Calculated properties

Crystal & Space group & Case & Method & Remark & Top optical phonon [cm-1] \\
\hline
ordered Hg$_{0.8}$Zn$_{0.2}$Se$_{0.4}$Te$_{0.6}$ & R3m, rhombohedral & - & Stillinger-Weber (force field) & without LO-TO splitting & 289 \\
MnP-type iron arsenide & Pnma, orthorhombic & - & r2SCAN meta-GGA & without LO-TO splitting & 309 \\
Rb$_3$PdF$_5$ & P4/mbm, tetragonal & - & r2SCAN meta-GGA & has imaginary modes; without LO-TO splitting & 541 \\
CuGa$_2$AsS$_2$ & I$\bar{4}$m2, tetragonal & under uniaxial strain of +2% in the [100] direction & DFT (PBEsol) & without LO-TO splitting & 338 \\